* cubic antiperovskite K3OI: PBEsol+D4 volume of the unit cell 142.6 Å³, number of atoms in the cell 5, volume per atom 28.51 Å³